With PBEsol against the same structure, we obtain for tetragonal LiOH (P4/nmm) (compare: structure) a relative energy ΔE$_{PBEsol}$ referenced to the lower-energy structure reported for the trial of 7 meV/atom.